crystal, space group, theory, remark, photon energy hν at the 1 per micron onset of direct absorption [eV], computed absorption onset energy minus bandgap [eV], photon energy hν at the 10 per micron onset of direct absorption [eV], α at 589 nm (direct transitions only) [per μm], ideal solar cell efficiency for a 0.5 μm thick absorber with direct absorption only [%]
Cs₂LiWF₆, "Pmmn, No. 59", r2SCAN+U shifted to the HSE06 gap, -, 5.48, 1.76, 8.34, 0.00, 0.0
SrDy₂CuO₅, "Pnma, No. 62", r2SCAN shifted to the HSE06 gap, 4f levels left out, 3.85, 0.00, 3.89, 0.00, 0.2
TbDyNBrCl₂, "C2/m, No. 12", r2SCAN+rVV10 shifted to the HSE06 gap, 4f levels left out, 3.60, 0.79, 4.40, 0.00, 0.6
LiNbO3-type magnesium metastannate, -, r2SCAN shifted to the HSE06 gap, -, 4.29, 0.15, 4.98, 0.00, 0.0
Rb₃PaO₄, "P2/c, No. 13", r2SCAN shifted to the HSE06 gap, -, 4.76, 0.24, 5.23, 0.00, 0.0
C₁₄H₂₆Cl₄Hg₂N₂O₄P₂S₂, "P-1, No. 2", r2SCAN+rVV10 shifted to the HSE06 gap, -, 3.58, 0.25, 4.66, 0.00, 1.1
CuFeCrO₄, "P4₁22, No. 91", r2SCAN+U shifted to the HSE06 gap, -, 3.65, 0.51, 4.81, 0.00, 1.0
Sr2MnSn2O8, C2/m, r2SCAN+U shifted to the HSE06 gap, -, 4.41, 0.25, 4.64, 0.00, 0.0
Sr3Pb(CO3)4, R32, r2SCAN shifted to the HSE06 gap + SOC, -, 4.79, 0.04, 4.89, 0.00, 0.0
TlV3O8, P21/m, r2SCAN shifted to the HSE06 gap, -, 3.27, 0.41, 3.49, 0.00, 2.7
Ni2In-type strontium fluoride, -, r2SCAN shifted to the HSE06 gap, -, 8.77, 0.48, 9.61, 0.00, 0.0
Cs2Ce2O5, C2/m, r2SCAN shifted to the HSE06 gap, -, 3.91, 0.09, 4.06, 0.00, 0.1
K₂IrCuH₆, "P-3m1, No. 164", r2SCAN shifted to the HSE06 gap, -, 3.46, 0.30, 3.54, 0.00, 1.9
KLiO, Pnma, r2SCAN shifted to the HSE06 gap, -, 4.24, 0.05, 5.29, 0.00, 0.0
C₁₄H₈S₂, "P2₁/c, No. 14", r2SCAN+rVV10 shifted to the HSE06 gap, -, 3.38, 0.01, 3.48, 0.00, 1.8
Sr₂PbF₈, "Cm, No. 8", r2SCAN shifted to the HSE06 gap, -, 4.46, 0.11, 4.76, 0.00, 0.0
SrZr(PO4)2, C2/m, r2SCAN shifted to the HSE06 gap, -, 6.01, 0.10, 6.58, 0.00, 0.0
CaAg2MnBr6, R-3, r2SCAN+U+rVV10 shifted to the HSE06 gap, -, 4.56, 0.52, 5.17, 0.00, 0.0
Ba₃LaV₃O₁₂, "Cm, No. 8", r2SCAN shifted to the HSE06 gap, -, 5.14, 0.15, 5.38, 0.00, 0.0
TlHgCl₃, "Pnma, No. 62", r2SCAN+rVV10 shifted to the HSE06 gap, -, 3.81, 0.36, 4.11, 0.00, 0.5
Ho₆WO₁₂, "R-3, No. 148", r2SCAN shifted to the HSE06 gap, 4f levels left out, 4.51, 0.07, 5.09, 0.00, 0.0
ordered Sr₀.₂Ca₀.₈Se, "C2/m, No. 12", r2SCAN+rVV10 shifted to the HSE06 gap, -, 3.85, 0.87, 3.96, 0.00, 0.2
Dy₃(SeO₃)₄F, "P6₃mc, No. 186", r2SCAN shifted to the HSE06 gap, 4f levels left out, 5.80, 0.32, 6.00, 0.00, 0.0
MgZnGeO4, P4122, r2SCAN shifted to the HSE06 gap, -, 4.84, 0.12, 5.49, 0.00, 0.0